{"compound": "ordered Hg₀.₇₅Cd₀.₂₅S", "space_group": "I4̄2m", "system": "vacancy on the S sublattice", "method": "r2SCAN+rVV10 with HSE06 band edges", "remark": "further charges may be stable", "transition level (0/2+) above E_v [eV]": 0.71, "transition level (0/2+) below E_c [eV]": 0.10}
{"compound": "titanium dioxide-II", "space_group": "Pbcn", "system": "H in an interstitial position", "method": "DFT-HSE06", "remark": "further charges may be stable", "donor level (0/1+) above E_v [eV]": 3.66, "donor ionization energy (0/1+) [eV]": 0.53}
{"compound": "CaZr2TeO8", "space_group": "Cmmm", "system": "Zr vacancy", "method": "r2SCAN with HSE06 band edges", "double acceptor level (2−/1−) above E_v [eV]": 1.67, "double acceptor level (2−/1−) below E_c [eV]": 2.27, "triple acceptor level (3−/2−) above E_v [eV]": 2.54, "triple acceptor level (3−/2−) below E_c [eV]": 1.39, "transition level (4−/3−) above E_v [eV]": 2.61, "transition level (4−/3−) below E_c [eV]": 1.33}
{"compound": "CsTa₃O₆(SeO₃)₂", "space_group": "P3̄m1", "system": "C on the O site, site 6i at 0.49 0.51 0.82", "method": "DFT-HSE06", "remark": "further charges may be stable", "transition level (2+/4+) above E_v [eV]": 2.58, "transition level (2+/4+) below E_c [eV]": 1.56, "transition level (2−/2+) above E_v [eV]": 3.38, "transition level (2−/2+) below E_c [eV]": 0.77}